- TiTa$_{5}$C$_{6}$ [P$\bar{3}$m1]: r²SCAN unit cell volume (Z = 1) 131.5 Å³
- Ta$_{2}$WC$_{3}$ [Cmcm]: PET-OMat-S (machine-learned potential) cell volume V (24 atoms) 263.5 Å³, volume per atom 10.98 Å³
- Sc$_{2}$Pt$_{3}$Al [R$\bar{3}$m]: r2SCAN+D3(BJ) conventional cell volume (hexagonal axes) 299.5 Å³, number of formula units Z 3
- BaSeBr [Immm]: MS1 unit-cell volume (Z = 4) 454.9 Å³, volume per atom 37.91 Å³
- AcCdInO4 [Pca21]: r²SCAN cell volume V 413.6 Å³, number of atoms in the cell 28, volume per atom 14.77 Å³
- BeHgZn3Se5 [Imm2]: SCAN+rVV10 unit-cell volume (20 atoms) 447.0 Å³
- Ca$_{3}$C$_{16}$Br$_{2}$ [R$\bar{3}$m]: r2SCAN+rVV10 conventional cell volume (hexagonal axes) 827.2 Å³, number of atoms in the cell 63
- orthorhombic SrPbO$_{3}$: r²SCAN cell volume V 295.2 Å³, number of formula units Z 4
- CaEr$_{2}$Hg$_{6}$ [P6/mmm]: r²SCAN cell volume V 212.2 Å³, number of formula units Z 1
- Cs$_{2}$TaCl$_{6}$ [P$\bar{3}$m1]: vdW-DF-C09 unit cell volume 251.6 Å³, number of formula units Z 1
- GaB$_{2}$N$_{3}$ [Cmc2$_{1}$]: HSE conventional cell volume 175.9 Å³, number of formula units Z 4
- UGeAs [P4/nmm]: r²SCAN volume of the conventional unit cell 130.7 Å³, number of atoms in the cell 6, volume per atom 21.78 Å³
- B2 TaRu: WC unit cell volume 31.18 Å³, number of atoms in the cell 2
- HfTiSi2O8 [I-4m2]: GGA-PBEsol unit cell volume 245.4 Å³, number of atoms in the cell 24, volume per atom 10.23 Å³
- YRhCd4 [F-43m]: GGA-PBEsol volume of the unit cell (Z = 4) 474.4 Å³
- Hf$_{4}$ZnGa [P4/mcc]: PET-OMat-S (machine-learned potential) unit-cell volume 236.5 Å³, number of formula units Z 2, volume per atom 19.71 Å³